Calculated properties

[r2SCAN] monoclinic Ca4Mg4SeSTe6 (Pm, monoclinic): ε(0) = 8.6
[r2SCAN+rVV10] monoclinic C7H4AgNO5 (P21/c, monoclinic): energy above hull (E_hull) = 382 meV/atom, cohesion energy = 5.10 eV/atom, crystal density = 2.66 g/cc
[r2SCAN+U] triclinic Na2Co(CO3)2 (P-1, triclinic): first-neighbor distance r(C–O) = 1.29 Å, first-neighbor distance r(Co–O) = 2.10 Å, first-neighbor distance r(Na–O) = 2.30 Å
[r2SCAN] Ca2Pd3Al (R-3m): width of the hyperbolic frequency range = 0.00 eV, average interband ε₂ between 800 and 2500 nm = 37
[r2SCAN] tetragonal Ca2Pd3InGa4 (P-4m2, tetragonal): E_f = -0.66 eV/atom
[r2SCAN] YCo9Si2 (I41/amd): atomic volume = 12.2 Å3/atom
[r2SCAN+rVV10] orthorhombic BaAgScTe3 (Cmcm, orthorhombic): ratio of bulk to shear moduli (K/G) = 1.86, longitudinal speed of sound = 3.47 km/s, vt = 1.94 km/s, Debye sound velocity vD = 2.16 km/s, T_Debye = 206 K, minimum lattice thermal conductivity = 0.42 W m-1 K-1
[r2SCAN] hexagonal Ti2Fe12P7 (P-6, hexagonal): DOS at EF = 0.31 per eV per atom
[r2SCAN+SOC] orthorhombic AgBiZnO4 (Imma, orthorhombic) (remark: The undoped crystal's own electrons and holes change the coefficient by 10 μV/K or more up to 10²¹ per cm³ at 300 K, up to 10²¹ at 600 K and up to 10²¹ at 900 K, and the second set's often at heavier doping and lower temperature too. Those values, of which some even have their sign reversed, hang on the overlap, and on giving electrons and holes the same relaxation time. r2SCAN can close a real gap. HSE06 gives these bands a gap of 0.37 eV; The holes are so heavy that they may hop rather than move in bands, which the calculation assumes): Seebeck coefficient along a at zero doping and T = 300 K = -17 μV/K, Seebeck coefficient along a at zero doping and T = 600 K = -51 μV/K, Seebeck coefficient along a at zero doping and T = 900 K = -63 μV/K, thermopower S (undoped, b direction, 300 K) = -35 μV/K, thermopower S (undoped, b direction, 600 K) = -65 μV/K, thermopower S (undoped, b direction, 900 K) = -78 μV/K
[r2SCAN] petedunnite (CaZnSi2O6) (C2/c, monoclinic), self-trapped hole (STH): self-trapping energy EST = 0.58 eV, level position above the VBM = 1.46 eV, structural distortion energy ΔE_dist = 0.88 eV, activation energy for hopping = 0.05 eV
[r2SCAN] rhombohedral ZnAlAsSe (R3m, rhombohedral): dE_g/dT near 300 K (fixed lattice, r2SCAN phonons) = -0.431 meV/K
[r2SCAN] tetragonal Ti2CrPd9 (P4/mmm, tetragonal): ρ × λ (worst axis) = 39.9 ×10⁻¹⁶ Ω m²